1. InAuTi in No. 216: DFT-PBEsol cell volume V (Z = 4) 244.3 Å³, volume per atom 20.36 Å³